First-principles data

Fe3Zn (space group P4/mmm)
functional: DFT-r2SCAN
unit cell volume (Z = 1): 48.36 Å³
volume per atom: 12.09 Å³

Ge3C (space group P3m1)
functional: DFT-PBEsol
cell volume: 138.0 Å³
number of formula units Z: 2

TiTaSi4 (space group Amm2)
functional: SevenNet-l3i5 (machine-learned potential)
volume of the unit cell: 177.8 Å³
number of formula units Z: 2

A15 V3Ir (space group Pm-3n)
functional: DFT-HSE06
volume of the unit cell: 106.0 Å³
number of formula units Z: 2

ZrAgGa (space group P63/mmc)
functional: DFT-r2SCAN
cell volume (6 atoms): 109.8 Å³
volume per atom: 18.30 Å³

Y2PtGe6 (space group Amm2)
functional: DFT-r2SCAN
cell volume (18 atoms): 362.3 Å³

CsPbBeCl5 (space group C2/c)
functional: r2SCAN+rVV10
cell volume V (Z = 4): 978.9 Å³

SrHfO3 (space group P4/mbm)
functional: DFT-PBEsol
unit cell volume (Z = 2): 135.5 Å³